We ran r2SCAN meta-GGA on TaW [Imma] and found that its field gradient Vzz (Ta) is -5.13 ×10²¹ V/m², its field gradient's asymmetry (Ta) is 0.01, its quadrupole coupling size (Ta) is 393 MHz, its highest NQR line (Ta) is 84.3 MHz, its field gradient Vzz (W) is 4.33 ×10²¹ V/m² and its field gradient's asymmetry (W) is 0.07.
When B2C13Mo10Zr10 [P1] (middle pair) is calculated with HSE06 hybrid DFT, the density of states within about 0.4 eV of the Fermi level is 0.370 states/eV per atom.
We ran rVV10 on C12H8AgN5O3 [C2] (at 3 GPa) (remark: doubtful) and found that its hole mass (harmonic mean over directions) is 3.644 m_e.
When rubidium vanadium(III) pyrophosphate (RbVP2O7) [P21/c] is calculated with r2SCAN+U, the field gradient Vzz (Rb) is -3.81 ×10²¹ V/m², the field gradient's asymmetry (Rb) is 0.48, the quadrupole coupling size (Rb) is 12.3 MHz, the highest NQR line (Rb) is 6.38 MHz, the field gradient Vzz (V) is -9.01 ×10²¹ V/m² and the field gradient's asymmetry (V) is 0.05.